Simulation summary

| compound | space group | theory | result |
|---|---|---|---|
| Mn3Pd4Ge | I4/mmm | DFT (r2SCAN) | imaginary part of the dielectric constant due to interband transitions at 3 eV 15; imaginary part of the dielectric constant due to interband transitions at 5 eV 7.0 |
| Ca2Pd2P | C2/c | DFT (r2SCAN) | imaginary part of the dielectric constant due to interband transitions at 0.5 eV 31; imaginary part of the dielectric constant due to interband transitions at 0.75 eV 24; imaginary part of the dielectric constant due to interband transitions at 1 eV 21; imaginary part of the dielectric constant due to interband transitions at 1.25 eV 20; imaginary part of the dielectric constant due to interband transitions at 1.5 eV 19; imaginary part of the dielectric constant due to interband transitions at 2 eV 14 |
| Ca2Ag2Ga | Immm | DFT (r2SCAN) | imaginary part of the dielectric constant due to interband transitions at 0.5 eV 34; imaginary part of the dielectric constant due to interband transitions at 0.75 eV 72; imaginary part of the dielectric constant due to interband transitions at 1 eV 46; imaginary part of the dielectric constant due to interband transitions at 1.25 eV 25; imaginary part of the dielectric constant due to interband transitions at 1.5 eV 24; imaginary part of the dielectric constant due to interband transitions at 2 eV 9.8 |
| CaRh4In8 | I4/mmm | DFT (r2SCAN) | imaginary part of the dielectric constant due to interband transitions at 3 eV 12; imaginary part of the dielectric constant due to interband transitions at 5 eV 10 |
| Mg2Rh6C | Fm-3m | DFT (r2SCAN) | imaginary part of the dielectric constant due to interband transitions at 3 eV 12; imaginary part of the dielectric constant due to interband transitions at 5 eV 5.6 |
| SrMgZn2 | Pnma | DFT (r2SCAN) | imaginary part of the dielectric constant due to interband transitions at 0.5 eV 111; imaginary part of the dielectric constant due to interband transitions at 0.75 eV 57; imaginary part of the dielectric constant due to interband transitions at 1 eV 36; imaginary part of the dielectric constant due to interband transitions at 1.25 eV 23; imaginary part of the dielectric constant due to interband transitions at 1.5 eV 17; imaginary part of the dielectric constant due to interband transitions at 2 eV 9.1 |
| ZrCr5P3 | P21/m | DFT (r2SCAN) | imaginary part of the dielectric constant due to interband transitions at 3 eV 15; imaginary part of the dielectric constant due to interband transitions at 5 eV 9.5 |
| CaCu2Sn | P63/mmc | DFT (r2SCAN) | imaginary part of the dielectric constant due to interband transitions at 3 eV 9.3; imaginary part of the dielectric constant due to interband transitions at 5 eV 6.1 |
| Nb12SnSb3 | Pmmm | DFT (r2SCAN) | imaginary part of the dielectric constant due to interband transitions at 3 eV 22; imaginary part of the dielectric constant due to interband transitions at 5 eV 9.2 |
| BaPdIn6 | P4/mmm | DFT (r2SCAN) | imaginary part of the dielectric constant due to interband transitions at 0.5 eV 45; imaginary part of the dielectric constant due to interband transitions at 0.75 eV 42; imaginary part of the dielectric constant due to interband transitions at 1 eV 26; imaginary part of the dielectric constant due to interband transitions at 1.25 eV 21; imaginary part of the dielectric constant due to interband transitions at 1.5 eV 21; imaginary part of the dielectric constant due to interband transitions at 2 eV 25 |
| HfAu4In | C2/m | DFT (r2SCAN) | imaginary part of the dielectric constant due to interband transitions at 0.5 eV 28; imaginary part of the dielectric constant due to interband transitions at 0.75 eV 42; imaginary part of the dielectric constant due to interband transitions at 1 eV 37; imaginary part of the dielectric constant due to interband transitions at 1.25 eV 34; imaginary part of the dielectric constant due to interband transitions at 1.5 eV 34; imaginary part of the dielectric constant due to interband transitions at 2 eV 29 |
| TbPdGa2 | Cmcm | DFT (r2SCAN) | imaginary part of the dielectric constant due to interband transitions at 3 eV 11; imaginary part of the dielectric constant due to interband transitions at 5 eV 10 |
| Sr2FeAlO6 | Fm-3m | r2SCAN+U | imaginary part of the dielectric constant due to interband transitions at 0.5 eV 0.61; imaginary part of the dielectric constant due to interband transitions at 0.75 eV 0.95; imaginary part of the dielectric constant due to interband transitions at 1 eV 1.9; imaginary part of the dielectric constant due to interband transitions at 1.25 eV 4.6; imaginary part of the dielectric constant due to interband transitions at 1.5 eV 8.8; imaginary part of the dielectric constant due to interband transitions at 2 eV 10 |
| Nb6MnGa2 | P-62m | DFT (r2SCAN) | imaginary part of the dielectric constant due to interband transitions at 0.5 eV 75; imaginary part of the dielectric constant due to interband transitions at 0.75 eV 66; imaginary part of the dielectric constant due to interband transitions at 1 eV 44; imaginary part of the dielectric constant due to interband transitions at 1.25 eV 33; imaginary part of the dielectric constant due to interband transitions at 1.5 eV 32; imaginary part of the dielectric constant due to interband transitions at 2 eV 24 |
| NiAuZn2 | P4/mmm | DFT (r2SCAN) | imaginary part of the dielectric constant due to interband transitions at 0.5 eV 54; imaginary part of the dielectric constant due to interband transitions at 0.75 eV 15; imaginary part of the dielectric constant due to interband transitions at 1 eV 7.6; imaginary part of the dielectric constant due to interband transitions at 1.25 eV 7.5; imaginary part of the dielectric constant due to interband transitions at 1.5 eV 9.2; imaginary part of the dielectric constant due to interband transitions at 2 eV 7.3 |
| IrPt2Cu | R-3m | DFT (r2SCAN) | imaginary part of the dielectric constant due to interband transitions at 0.5 eV 200; imaginary part of the dielectric constant due to interband transitions at 0.75 eV 125; imaginary part of the dielectric constant due to interband transitions at 1 eV 75; imaginary part of the dielectric constant due to interband transitions at 1.25 eV 42; imaginary part of the dielectric constant due to interband transitions at 1.5 eV 28; imaginary part of the dielectric constant due to interband transitions at 2 eV 21 |